Task: estimate the r2SCAN+rVV10 result for Na2BaGeTe4 (space group I-42m).
Answer: volume of the conventional unit cell 557.6 Å³ and number of formula units Z 2

Q: What does B3LYP give for Bi5GaSi6O21 (space group P1)?
A: The volume of the conventional unit cell (Z = 1) is 463.0 Å³ and the volume per atom is 14.03 Å³.

Q: What does r²SCAN give for Mo2ZnO7 (space group P1, no. 1)?
A: The volume of the conventional unit cell (10 atoms) is 128.8 Å³.

Q: What does PBEsol give for NbTaSc2O8 (space group Pnc2, no. 30)?
A: The volume of the conventional unit cell is 274.8 Å³ and the number of formula units Z is 2.

Q: What does PBEsol give for Ge5C (space group P3m1)?
A: The volume of the conventional unit cell is 114.7 Å³, the number of formula units Z is 1 and the volume per atom is 19.11 Å³.

Task: estimate the RPBE result for Al6AgCo (space group P-6m2, no. 187).
Answer: volume of the conventional unit cell (8 atoms) 131.7 Å³

Q: What does PET-OMat-S (machine-learned potential) give for PbZn3LaSi (space group P6_3/mmc, no. 194)?
A: The volume of the conventional unit cell is 261.8 Å³ and the number of formula units Z is 2.

Task: estimate the LAK result for PtSi (space group P2_13, no. 198).
Answer: volume of the conventional unit cell 122.6 Å³, number of formula units Z 4 and volume per atom 15.32 Å³

Task: estimate the r²SCAN result for Al6Re3ScB2 (space group P6/mmm, no. 191).
Answer: volume of the conventional unit cell (12 atoms) 167.6 Å³

Task: estimate the r2SCAN+rVV10 result for YBiO (space group P-1).
Answer: volume of the conventional unit cell 1643 Å³ and number of atoms in the cell 72

Q: What does vdW-DF2 give for AlV2Ti3 (space group Cmmm, no. 65)?
A: The volume of the conventional unit cell is 193.9 Å³, the number of atoms in the cell is 12 and the volume per atom is 16.16 Å³.

Task: estimate the PBE result for TbSF (space group P4/nmm, no. 129).
Answer: volume of the conventional unit cell 99.78 Å³, number of formula units Z 2 and volume per atom 16.63 Å³